First-principles data

Compound, Space group, Theory, Result
CsNC, Amm2, DFT-LDA, unit cell volume 136.3 Å³; number of atoms in the cell 6; volume per atom 22.72 Å³
hexagonal Y3Cu11Si4, P63/mmc, r2SCAN meta-GGA, unit cell volume 519.8 Å³; number of atoms in the cell 36; volume per atom 14.44 Å³
tetragonal Ba2ZnS2F2, P-4m2, r2SCAN meta-GGA, unit cell volume (Z = 1) 151.5 Å³; volume per atom 21.65 Å³
tetragonal Pd2NiSn, P4/mmm, r2SCAN meta-GGA, unit cell volume 60.02 Å³; number of formula units Z 1
BeCAs2, I-42d, r2SCANh, unit cell volume (Z = 4) 227.8 Å³
monoclinic HfTi3Si4, Pm, PET-MAD-S 1.6 (machine-learned potential), unit cell volume 123.0 Å³; number of atoms in the cell 8
tetragonal MnIr4, I4/m, r2SCAN meta-GGA, unit cell volume (Z = 2) 140.2 Å³
Ni2In, Fd-3m, r2SCAN meta-GGA, unit cell volume (24 atoms) 326.3 Å³
Cu3Ni4ScO12, Im-3, r2SCAN meta-GGA, unit cell volume 358.4 Å³; number of formula units Z 2
Zr3V2Sn3N, P63/mcm, r2SCAN meta-GGA, unit cell volume 324.0 Å³; number of atoms in the cell 18
ZnAl3O5, P21/c, r2SCAN meta-GGA, unit cell volume (72 atoms) 660.2 Å³
tetragonal YLuO2H2, P-4m2, MACE-MPA-0 (machine-learned potential), unit cell volume 140.3 Å³; number of formula units Z 2
monoclinic scandium oxide fluoride, P21/m, r2SCAN meta-GGA, unit cell volume (6 atoms) 68.70 Å³
ScTaAu8, P4/m, BLYP, unit cell volume 190.9 Å³; number of formula units Z 1
rhombohedral CaZn3RuO6, R-3c, r2SCAN meta-GGA, unit cell volume (hexagonal axes) 797.6 Å³; number of atoms in the cell 66
orthorhombic Ag2HgOCl2, Cmc21, r2SCAN meta-GGA, unit cell volume (24 atoms) 536.6 Å³
orthorhombic Ta2Nb3Ru, Cmmm, SevenNet-0 (machine-learned potential), unit cell volume (24 atoms) 422.6 Å³
orthorhombic Be2In4SiGeN8, Amm2, r2SCAN meta-GGA, unit cell volume 383.1 Å³; number of formula units Z 2; volume per atom 11.97 Å³
rhombohedral CuGaSn, R-3m, r2SCAN meta-GGA, unit cell volume (hexagonal axes) 341.3 Å³; number of formula units Z 6; volume per atom 18.96 Å³
hexagonal SnGe, P63mc, DFT-LDA, unit cell volume 111.0 Å³; number of atoms in the cell 4; volume per atom 27.74 Å³
L12 TiZn3, -, r2SCAN meta-GGA, unit cell volume (Z = 1) 58.40 Å³
B2 YAu, Pm-3m, PET-OMat-S (machine-learned potential), unit cell volume 46.80 Å³; number of formula units Z 1
monoclinic Sc4AsSe4, C2/m, DFT (PBEsol), unit cell volume 387.5 Å³; number of atoms in the cell 18
monoclinic Cu2In2SSe3, C2, PET-OMAD-S (machine-learned potential), unit cell volume 371.2 Å³; number of formula units Z 2; volume per atom 23.20 Å³
Mo2SnB, R3m, r2SCAN meta-GGA, "unit cell volume (hexagonal axes, Z = 3) 179.4 Å³; volume per atom 14.95 Å³"
orthorhombic K2PdSe10, Pbam, vdW-DF3-opt2, unit cell volume 1471 Å³; number of atoms in the cell 52
trigonal WSSe, P3m1, PBE+D3(BJ), unit cell volume (Z = 4) 222.8 Å³
W3MoN4, Pmn21, PET-OMat-S (machine-learned potential), unit cell volume 164.9 Å³; number of formula units Z 2
orthorhombic zirconium pentatelluride, Cmcm, PBE+D3(BJ), unit cell volume 764.5 Å³; number of formula units Z 4
tetragonal Ir6GeP2, I4/mmm, r2SCAN meta-GGA, unit cell volume (18 atoms) 265.3 Å³; volume per atom 14.74 Å³
Ag2CdTl, Pmm2, PET-MAD-S 1.6 (machine-learned potential), unit cell volume (Z = 1) 82.31 Å³
monoclinic CoNiGeSi, P21, DFT (PBEsol), unit cell volume 92.10 Å³; number of atoms in the cell 8; volume per atom 11.51 Å³